Calculated properties

LuAgTe2 in Cc by r2SCAN+rVV10 => E_f -0.93 eV per atom
Ti4Al2CN in P-3m1 by r2SCAN => E_f -1.06 eV per atom
MgPdBr6 in C2 by r2SCAN+rVV10 => E_f -0.83 eV per atom
Na2SnO3 in C2/c by r2SCAN+rVV10 => E_f -1.98 eV per atom [lab value: Na2SnO3 (phase not stated): formation enthalpy -276 kcal/mol (298 K)]
lanthanum tantalum fluoride LaTaF8 in P-42m by r2SCAN => E_f -3.87 eV per atom
manganese cobalt silicide Mn3Co11Si2 in Pm-3m by r2SCAN => E_f -0.19 eV per atom
KMo2F7 in Fm-3m by HSE06 => E_f -2.33 eV per atom
copper antimonide CuSb in P6_3/mmc by PBEsol => E_f 0.00 eV per atom
YZrNO2 in Pmma by rSCAN (remark: doubtful: it includes the strain energy of another functional's geometry) => E_f -2.77 eV per atom
ytterbium chromium arsenide YbCrAs in P4/nmm by r2SCAN => E_f -0.86 eV per atom
Rh3Be2Ge in P-3m1 by r2SCAN => E_f -0.68 eV per atom
strontium yttrium oxide SrY2O4 in Fd-3m by r2SCAN => E_f -3.60 eV per atom